First-principles data

Formula	Space group	System	Functional	Remark	Result
anatase titanium dioxide	-	native titanium interstitial	r2SCAN with HSE06 band edges	further charges may be stable	ZPL (h⁺ capture at q = +3) 3.28 eV; structural relaxation energy after a defect of charge +3 captures a hole 0.91 eV; average phonon energy for hole capture in charge state +3 73 meV; lower bound on the Huang–Rhys factor S for hole capture in charge state +3 12.6; classical barrier ΔEb for non-radiative hole capture in the +3 charge state 1.54 eV; peak emission energy Eem for hole capture at charge +3 (if radiative) 2.37 eV
Yb4Ni2C5	Pmm2	-	DFT (r2SCAN)	-	mean Bader atomic volume of ytterbium 14.3 Å^3; mean Bader atomic volume of nickel 14.0 Å^3; mean Bader atomic volume of carbon 13.3 Å^3
beta-gallium oxide	-	substitutional carbon impurity at the oxygen site next to a substitutional magnesium impurity at the gallium site	hybrid DFT (HSE06)	C_O–Mg_Ga(+5) has rearranged away from the named sites; C_O–Mg_Ga(+5) may not be converged; the host may rearrange around C_O–Mg_Ga(+5)	pair binding energy (Fermi level in the middle of the gap, energy released on pairing) 1.08 eV
Ga3In28O48Sc	No. 2	-	DFT (r2SCAN)	-	total magnetic moment per atom 0.00 μB/atom
BaNiZn	No. 194	-	hybrid DFT (HSE06)	doubtful: it includes the strain energy of another functional's geometry	formation energy from the elements -0.07 eV per atom
alpha-mercurous molybdate	-	mobile holes (h⁺)	HSE06 + spin-orbit coupling	-	S at carrier concentration 1e+18 cm⁻³ and T = 300 K 511 μV/K; S at carrier concentration 1e+19 cm⁻³ and T = 300 K 316 μV/K; S at carrier concentration 1e+20 cm⁻³ and T = 300 K 148 μV/K; S at carrier concentration 1e+21 cm⁻³ and T = 300 K 70 μV/K
monocalcium aluminate (CaAl2O4)	No. 11	(001) plane strained biaxially by -0.8%	hybrid DFT (HSE06)	-	minimum optical phonon frequency ω_min at the Γ point (imaginary modes negative) 159.0 cm⁻¹
Ba2MgRh	R3m	-	r2SCAN+rVV10	-	net magnetization 0.049 T; spin polarisation P(EF) -9 %